TiHfC₂ (P4/mmm, no. 123) by r²SCAN => unit cell volume 45.61 Å³, number of formula units Z 1
Sr₂Mg₆Au₃ (P6̄2m, no. 189) by r²SCAN => unit cell volume 276.5 Å³, number of atoms in the cell 11
TeSe₃O₈ (C2, no. 5) by MACE-MPA-0 (machine-learned potential) => cell volume V 379.8 Å³, number of formula units Z 2
La4SbP3 (Pm-3m) by GGA-PBEsol => unit cell volume (8 atoms) 227.9 Å³
RbAgS₄ (P2₁2₁2₁, no. 19) by r2SCAN+rVV10 => conventional cell volume 603.6 Å³, number of formula units Z 4, volume per atom 25.15 Å³
ordered K₂S₀.₅Se₀.₅ (P4/mmm, no. 123) by MS2 => cell volume V (6 atoms) 212.1 Å³, volume per atom 35.36 Å³
Cs₃K₂AuSb₂ (R3̄m, no. 166) by PET-MAD-S 1.6+D3(BJ) (machine-learned potential) => cell volume (hexagonal axes) 952.0 Å³, number of atoms in the cell 24, volume per atom 39.67 Å³
Y₂Rh₃ZnSi₄ (P4̄m2, no. 115) by r²SCAN => conventional cell volume (Z = 1) 166.0 Å³, volume per atom 16.60 Å³
TaNb2Al (P4/mmm) by PET-OMAD-S (machine-learned potential) => volume of the unit cell 68.65 Å³, number of atoms in the cell 4
Au₃NbSe₂Te₂ (Cmm2, no. 35) by HSE06 => volume of the conventional unit cell 476.3 Å³, number of formula units Z 2
Be₃B₂O₃N₂ (Pmn2₁, no. 31) by GGA-PBE => cell volume V (Z = 2) 130.8 Å³
HfTiNbGe (P4mm) by r²SCAN => unit-cell volume (4 atoms) 70.74 Å³
Mg2TaIn (P4/mmm) by LDA => unit-cell volume (Z = 1) 73.75 Å³
RuAg (P4/mmm, no. 123) by GGA-PBE => unit cell volume (Z = 1) 31.62 Å³
Bi (P4/nmm, no. 129) by r²SCAN (remark: doubtful) => conventional cell volume (2 atoms) 69.00 Å³
CuAl₄ (C2/m, no. 12) by GGA-PBEsol => unit cell volume 150.6 Å³, number of formula units Z 2, volume per atom 15.06 Å³
cubic ZrN by GGA-PBE => unit cell volume 96.32 Å³, number of atoms in the cell 8
CdPbSeTe (P3m1, no. 156) by GGA-PBEsol => unit cell volume (4 atoms) 141.2 Å³
PbCuO₂ (P4/mmm, no. 123) by LDA => unit cell volume 51.87 Å³, number of atoms in the cell 4
Ca₂GeSb₂ (Cmc2₁, no. 36) by HSE06 => volume of the conventional unit cell (20 atoms) 583.9 Å³, volume per atom 29.19 Å³
CsH₂PO₄ (P2₁/m, no. 11) by vdW-DF-cx => unit cell volume 230.1 Å³, number of formula units Z 2
Zr5AuIn4 (P4/mmm) by r²SCAN => volume of the conventional unit cell 214.3 Å³, number of formula units Z 1
TiRh₂Al (I4/mmm, no. 139) by r²SCAN => unit cell volume 112.2 Å³, number of atoms in the cell 8
Hf₃Ge₂SiN₈ (Pm, no. 6) by GGA-PBEsol => volume of the conventional unit cell 195.8 Å³, number of formula units Z 1